Simulation summary

Compound; Space group; Functional; Result
Co2(SeO3)Cl2; P21/m; r2SCAN+U+rVV10; "energy above the convex hull 31 meV atom⁻¹; calculated density 4.13 g/cm^3"
rhombohedral AsTe₃; No. 166; r2SCAN+rVV10; "ε_2 at 3 eV excluding the intraband (Drude) term 1.4; ε_2 at 5 eV excluding the intraband (Drude) term 0.81"